[r2SCAN] Ba3SrNi4O8 (space group Imm2), +0.5% uniaxial strain along [001] (remark: doubtful): me* = 5.11 mₑ
[r²SCAN+U+rVV10] monoclinic CuSb2F8 (space group C2/m): energy above the convex hull = 72 meV/atom, ρ_calc = 4.63 g/cm3, formation energy per atom including spin-orbit coupling = -2.242 eV atom⁻¹
[r2SCAN] triclinic Au5AlSn4 (space group P-1): total DOS at the Fermi energy calculated with SOC = 0.36 per eV per atom
[r2SCAN] tetragonal Ca2Rh3PtAs4 (space group P-4m2): total DOS at the Fermi energy calculated with SOC = 0.58 per eV per atom
[r²SCAN with HSE06 band edges] Cd4Al6MoO16 (space group I-43m), In on Cd's site: (+/0) charge transition level above the VBM = 3.92 eV, (+/0) charge transition level below the CBM = 0.82 eV, (0/-) charge transition level above the VBM = 4.38 eV, (0/-) charge transition level below the CBM = 0.37 eV
[r²SCAN+U] Tl2MoF6 (space group P-3m1): average spin moment ms per Mo site including the moments it induces = 2 μ_B
[r2SCAN] tetragonal TaSiTe (space group P4/nmm): K0 = 44 GPa
[r2SCAN] tetragonal RhPt2Zn (space group P4/mmm): total DOS at the Fermi energy calculated with SOC = 0.63 per eV per atom, cohesive energy per atom with spin-orbit coupling (SOC) = 4.55 eV atom⁻¹
[r2SCAN] monoclinic Cu2ScSe3 (space group C2/m): dNN(Cu–Se) = 2.37 Å, dNN(Sc–Se) = 2.62 Å
[r²SCAN+rVV10] monoclinic AuBiSb2 (space group C2/m): dNN(Au–Sb) = 2.73 Å, dNN(Au–Bi) = 3.02 Å
[r²SCAN+rVV10 with HSE06 band edges] P41212 SiO2(100) on F-43m LiZnN(110): VBM of the film relative to the substrate = -3.98 eV, CBM of the film relative to the substrate = 1.68 eV
[r2SCAN] tetragonal Gd4Cu2O (space group I4/mmm): ΔHf = -0.9 eV atom⁻¹
[r2SCAN] Ca2CuSi (space group P21/m): elastic constant C11 = 65.5 GPa, elastic constant C12 = 21.7 GPa, elastic constant C13 = 24.7 GPa, elastic constant C22 = 126 GPa, elastic constant C23 = 23.4 GPa, elastic constant C33 = 66.4 GPa
[r2SCAN] orthorhombic lithium metasilicate(100) surface (space group Cmc2_1): valence band maximum below the vacuum level = 6.2 eV
[r2SCAN] rhombohedral BaGe7P12(02-21) surface (space group R-3), outermost layer half a plane of Ge, subsurface P, from the bulk band edges: valence band maximum below the vacuum level = 5.1 eV
[r2SCAN] rhombohedral Hg4ZnS4Se (space group R3m): ρ_calc = 7.017 g/cm3, average nearest-neighbour interatomic distance = 2.502 Å, a-axis length = 4.154 Å, cell parameter along the c axis = 51.08 Å, mean distance between the mercury site and the 4 closest atoms = 2.569 Å
[r²SCAN+rVV10] orthorhombic CsLi2Br3 (space group Immm): energy above the convex hull = 4 meV/atom, cohesive energy Ec = 3.25 eV atom⁻¹, ρ_calc = 3.78 g/cm3
[a dielectric-dependent hybrid+SOC] SrSnO3/PbTiO3 on PbTiO3(001): VBM of the first layer relative to the second layer = -1.858 eV, calculated Eg(first layer) = 4.632 eV, calculated Eg(second layer) = 2.467 eV
[r2SCAN] tetragonal V4Zn5 (space group I4/mmm): ΔHf = -0.1 eV atom⁻¹
[r²SCAN+U+rVV10] monoclinic Ag3MoBr6Cl2 (space group C2/m): resistivity–mean free path product along the worst axis = 66.5 ×10⁻¹⁶ Ω m², transport spin polarization = 41 %
[r2SCAN] YIrAl (space group P-62m): ΔHf = -1.0 eV atom⁻¹
[HSE06] rhombohedral HoZnPO (space group R-3m) (remark: 4f levels left out): calculated Eg^dir = 1.99 eV
[r2SCAN] trigonal LiHf2N3 (space group P-3m1): ρ_calc = 9.817 g/cm3, average nearest-neighbour interatomic distance = 2.177 Å, a-axis length = 3.206 Å, cell parameter along the c axis = 7.712 Å, mean distance between the lithium site and the 6 closest atoms = 2.357 Å
[r2SCAN] rhombohedral SrPd4AlSn2 (space group R-3m): avg. Bader charge (Sr) = 1.42 e, avg. Bader charge (Pd) = -0.98 e, avg. Bader charge (Al) = 1.83 e, avg. Bader charge (Sn) = 0.34 e
[r²SCAN+rVV10 with HSE06 band edges] body-centered cubic molybdenum(110) contact to rhombohedral Ga3PO7(11-20) (remark: this method failed a lab check: a barrier's change between two metals on one substrate): electron barrier height = 1.05 eV, hole barrier height = 4.41 eV
[HSE06 with r²SCAN's spin-orbit shift] ZrS2 on MoSeTe (remark: unreliable, as it has next to no gap): calculated Eg(bottom layer) = 1.59 eV, calculated Eg(top layer) = 1.98 eV
[HSE06] non-crystalline N57.14Si42.86, N interstitial, average over sites (remark: this method failed its lab check in oxides; a learned potential made the glass): effective correlation energy U_eff at q = 0 = 0.49 eV, effective correlation energy U_eff at q = -1 = 1.91 eV, effective correlation energy U_eff at q = -2 = -0.89 eV
[r²SCAN+U] BaCo2(AsO4)2 (space group R-3): average spin moment ms per Co site including the moments it induces = 3 μ_B
[r2SCAN] triclinic strontium germanate (space group P-1): ΔHf = -2.5 eV atom⁻¹
[r2SCAN] Sc4RuRh3 (space group I4/mmm): zz component of the Sc electric-field-gradient tensor in its principal axis system = 0.14 ×10²¹ V/m², asymmetry parameter η of the Sc EFG tensor = 0.72, Sc quadrupolar coupling magnitude = 0.763 MHz, highest Sc NQR frequency = 0.154 MHz, zz component of the Ru electric-field-gradient tensor in its principal axis system = 0.42 ×10²¹ V/m², asymmetry parameter η of the Ru EFG tensor = 0.00
[r²SCAN+U] monoclinic LaV(PO4)2 (space group C2/m): electron density-of-states effective mass = 9.1 mₑ, effective density of states for electrons at T = 300 K = 6.9e+20 cm^-3, splitting between the lowest CB and the next like-spin CB = 1.22 eV, effective mass of a hole (m*h) = 8.7 mₑ, density of states effective mass of holes = 12 mₑ, effective density of states at the valence band edge at 300 K = 1e+21 cm^-3
[r2SCAN] Zr3Nb (space group Cmcm): bandwidth of hyperbolic dispersion = 0.00 eV, mean imaginary part of the interband dielectric function from 800 to 2500 nm = 61